DFT results

Holes in Li3BN2 (P42/mnm) was studied in r2SCAN+SOC, where its absolute Seebeck coefficient S(T = 600 K) at doping level N = 1e+18 cm⁻³ equals 748 μV/K, its absolute Seebeck coefficient S(T = 600 K) at doping level N = 1e+19 cm⁻³ equals 550 μV/K, its absolute Seebeck coefficient S(T = 600 K) at doping level N = 1e+20 cm⁻³ equals 351 μV/K and its absolute Seebeck coefficient S(T = 600 K) at doping level N = 1e+21 cm⁻³ equals 155 μV/K.
Within HSE06+SOC, holes in BaCuLaSe₂Te (Cmcm, no. 63) is found to have an absolute Seebeck coefficient S(T = 600 K) at doping level N = 1e+18 cm⁻³ of 558 μV/K, an absolute Seebeck coefficient S(T = 600 K) at doping level N = 1e+19 cm⁻³ of 362 μV/K, an absolute Seebeck coefficient S(T = 600 K) at doping level N = 1e+20 cm⁻³ of 187 μV/K and an absolute Seebeck coefficient S(T = 600 K) at doping level N = 1e+21 cm⁻³ of 63 μV/K.